{"compound": "AlPdTi", "space_group": "P6_3/mmc, No. 194", "method": "EAM (force field)", "cell volume [Å³]": 102.0, "number of atoms in the cell": 6}
{"compound": "ZnCu2O4", "space_group": "Fd-3m, No. 227", "method": "r2SCAN", "unit cell volume [Å³]": 568.2, "number of atoms in the cell": 56}
{"compound": "BeYbGe", "space_group": "P4/nmm, No. 129", "method": "r2SCAN", "conventional cell volume (Z = 2) [Å³]": 106.2}
{"compound": "Au2MgSr", "space_group": "P4/mmm, No. 123", "method": "AM05", "conventional cell volume [Å³]": 89.11, "number of formula units Z": 1, "volume per atom [Å³]": 22.28}
{"compound": "LaBaLi2Ge3", "space_group": "Cmcm, No. 63", "method": "PBE", "cell volume V (28 atoms) [Å³]": 669.5, "volume per atom [Å³]": 23.91}
{"compound": "InGa2B3As6", "space_group": "P3m1, No. 156", "method": "LDA", "unit cell volume [Å³]": 198.0, "number of atoms in the cell": 12}
{"compound": "Np2P2H", "space_group": "Ibam, No. 72", "method": "r2SCAN", "conventional cell volume (Z = 4) [Å³]": 375.4}
{"compound": "ScInN2", "space_group": "P3m1, No. 156", "method": "HSE06", "cell volume V [Å³]": 224.2, "number of formula units Z": 4}